Simulation summary

Cs₂NiO₂ [I4/mmm] by r2SCAN+U+rVV10 => Ni–O nearest-neighbor distance 1.69 Å, Cs–O nearest-neighbor distance 3.02 Å
Ce₂(CN₂)N₂ [P3̄m1] by r2SCAN meta-GGA => C–N nearest-neighbor distance 1.23 Å, Ce–N nearest-neighbor distance 2.29 Å
V₅B₂S [I4/mcm] by r2SCAN meta-GGA => nearest-neighbour spacing d(B–B) 1.86 Å, V–B nearest-neighbor distance 2.21 Å, V–S nearest-neighbor distance 2.40 Å
Y₈AsTe₃S₃ [R3̄m] by r2SCAN+rVV10 => Y–S nearest-neighbor distance 2.72 Å, Y–As nearest-neighbor distance 2.83 Å, Y–Te nearest-neighbor distance 3.07 Å
ScTaNi2Sn2 [Pmn21] by r2SCAN meta-GGA => Ta–Ni nearest-neighbor distance 2.45 Å, Ni–Sn nearest-neighbor distance 2.54 Å, Sc–Ni nearest-neighbor distance 2.62 Å
MnPd6Au5 [Cmmm] by r2SCAN meta-GGA => Pd–Au nearest-neighbor distance 2.75 Å, Mn–Pd nearest-neighbor distance 2.77 Å
AgAuS₃ [P2₁/c] by r2SCAN meta-GGA => nearest-neighbour spacing d(S–S) 2.09 Å, Au–S nearest-neighbor distance 2.29 Å, Ag–S nearest-neighbor distance 2.50 Å
Ta2Pt9Cu [P4/mmm] by r2SCAN meta-GGA => Ta–Pt nearest-neighbor distance 2.69 Å, nearest-neighbour spacing d(Pt–Pt) 2.77 Å, Pt–Cu nearest-neighbor distance 2.78 Å
CsRb₂HfBr₈ [P2/m] by r2SCAN+rVV10 => Hf–Br nearest-neighbor distance 2.60 Å, nearest-neighbour spacing d(Br–Br) 2.94 Å, Rb–Br nearest-neighbor distance 3.31 Å, Cs–Br nearest-neighbor distance 3.85 Å
Ba3Pt3Sn [Cmcm] by r2SCAN meta-GGA => nearest-neighbour spacing d(Pt–Pt) 2.73 Å, Pt–Sn nearest-neighbor distance 2.76 Å, Ba–Pt nearest-neighbor distance 3.12 Å
La₃Ag₄Zn₄ [Immm] by r2SCAN meta-GGA => nearest-neighbour spacing d(Zn–Zn) 2.67 Å, Ag–Zn nearest-neighbor distance 2.69 Å, La–Zn nearest-neighbor distance 3.15 Å
Zr5Co2Pd2 [Cmce] by r2SCAN meta-GGA => nearest-neighbour spacing d(Co–Co) 2.44 Å, Zr–Co nearest-neighbor distance 2.58 Å, Zr–Pd nearest-neighbor distance 2.77 Å
Ra₄PbSe₅ [I4] by r2SCAN+rVV10 => Pb–Se nearest-neighbor distance 2.84 Å, Ra–Se nearest-neighbor distance 3.34 Å
Cs₂TeBr [Cmcm] by r2SCAN+rVV10 => nearest-neighbour spacing d(Te–Te) 3.04 Å, Cs–Br nearest-neighbor distance 3.50 Å
Sr₃Pt₂Ga₉ [Immm] by r2SCAN meta-GGA => Pt–Ga nearest-neighbor distance 2.54 Å, nearest-neighbour spacing d(Ga–Ga) 2.71 Å, Sr–Ga nearest-neighbor distance 3.17 Å
Y₂ZrSe₅ [Cmcm] by r2SCAN+rVV10 => Zr–Se nearest-neighbor distance 2.58 Å, Y–Se nearest-neighbor distance 2.77 Å